DFT results

- triclinic C12H12F3NO3S [P1, No. 1]: r²SCAN+rVV10 electron density of states mass 10 m_e, effective density of conduction states at 300 K 8.4e+20 per cm³, distance to the next conduction band 0.42 eV, hole mass 4.4 m_e, hole density of states mass 6.4 m_e, effective density of valence states at 300 K 4.1e+20 per cm³
- monoclinic K3PaCl7 [Cm, No. 8]: r²SCAN+rVV10 electron density of states mass 15 m_e, effective density of conduction states at 300 K 1.5e+21 per cm³, distance to the next conduction band of its spin 0.00 eV, distance to the conduction bottom of the other spin 0.47 eV, hole density of states mass 21 m_e, effective density of valence states at 300 K 2.4e+21 per cm³
- triclinic (B2H4Br2)(H2) [P-1, No. 2]: r²SCAN+rVV10 electron density of states mass 3.5 m_e, effective density of conduction states at 300 K 1.6e+20 per cm³, distance to the next conduction band 1.62 eV, hole mass 3.2 m_e, hole density of states mass 5.1 m_e, effective density of valence states at 300 K 2.9e+20 per cm³
- BiNbO4 [I41/a]: DFT (r2SCAN) electron density of states mass 5.1 m_e, effective density of conduction states at 300 K 2.9e+20 per cm³, distance to the next conduction band 0.22 eV, hole mass 1.6 m_e, hole density of states mass 4.6 m_e, effective density of valence states at 300 K 2.5e+20 per cm³